[r2SCAN] cubic Na4Al3Si3O12I (P-43n) (remark: signs depend on the cell's orientation): piezoelectric charge constant (d14) = 8.0 pC/N
[r2SCAN] melilite-type Sr2ZnSi2O7 (remark: signs depend on the cell's orientation): piezoelectric charge constant (d14) = 1.4 pC/N, piezoelectric charge constant (d36) = -1.7 pC/N
[r2SCAN+rVV10 and r2SCAN] cubic Ga4Sb3As (P-43m) (remark: signs depend on the cell's orientation): piezoelectric charge constant (d14) = 5.5 pC/N
[r2SCAN+rVV10 and r2SCAN] rhombohedral Cu3TaTe3S (R3m) (remark: signs depend on the cell's orientation): piezoelectric charge constant (d15) = 3.5 pC/N, piezoelectric charge constant (d22) = 0.9 pC/N, piezoelectric charge constant (d31) = 0.9 pC/N, piezoelectric charge constant (d33) = -3.6 pC/N
[r2SCAN+rVV10 and r2SCAN] orthorhombic Sr2SnSeS3 (Ama2) (remark: signs depend on the cell's orientation): piezoelectric charge constant (d15) = -38.0 pC/N, piezoelectric charge constant (d24) = 22.9 pC/N, piezoelectric charge constant (d31) = -13.5 pC/N, piezoelectric charge constant (d32) = 7.1 pC/N, piezoelectric charge constant (d33) = 7.2 pC/N
[r2SCAN] triclinic ZnGa2Se2S2 (P1) (remark: signs depend on the cell's orientation): piezoelectric charge constant (d21) = -0.3 pC/N, piezoelectric charge constant (d22) = 0.2 pC/N, piezoelectric charge constant (d23) = 0.0 pC/N, piezoelectric charge constant (d24) = -0.5 pC/N, piezoelectric charge constant (d25) = -1.9 pC/N, piezoelectric charge constant (d26) = 0.4 pC/N
[r2SCAN] beta-LiAsSe2 (remark: signs depend on the cell's orientation): piezoelectric charge constant (d11) = -6.1 pC/N, piezoelectric charge constant (d12) = 0.4 pC/N, piezoelectric charge constant (d13) = 4.0 pC/N, piezoelectric charge constant (d15) = 0.8 pC/N, piezoelectric charge constant (d24) = -21.6 pC/N, piezoelectric charge constant (d26) = -7.4 pC/N
[r2SCAN] cubic CdZn7Se8 (F-43m) (remark: signs depend on the cell's orientation): piezoelectric charge constant (d14) = -0.7 pC/N
[r2SCAN] monoclinic SrCaMgSi2O7 (P2_1) (remark: signs depend on the cell's orientation): piezoelectric charge constant (d34) = -1.7 pC/N, piezoelectric charge constant (d36) = 6.0 pC/N
[r2SCAN] cubic Ag3(SeO4)F (P-43m) (remark: signs depend on the cell's orientation): piezoelectric charge constant (d14) = 84.0 pC/N
[r2SCAN] triclinic FeGe4P4 (P1) (remark: signs depend on the cell's orientation): piezoelectric charge constant (d31) = 0.0 pC/N, piezoelectric charge constant (d32) = -0.4 pC/N, piezoelectric charge constant (d33) = 0.9 pC/N, piezoelectric charge constant (d34) = 1.1 pC/N, piezoelectric charge constant (d35) = -1.1 pC/N, piezoelectric charge constant (d36) = 0.8 pC/N
[r2SCAN] chalcopyrite AgInS2 (I-42d) (remark: signs depend on the cell's orientation): piezoelectric charge constant (d14) = 16.8 pC/N, piezoelectric charge constant (d36) = 12.0 pC/N